- V (Im-3m): r²SCAN volume of the conventional unit cell 26.55 Å³, number of atoms in the cell 2, volume per atom 13.28 Å³
- MnRu2Se5 (Cmc21): r²SCAN+rVV10 unit cell volume (Z = 20) 2878 Å³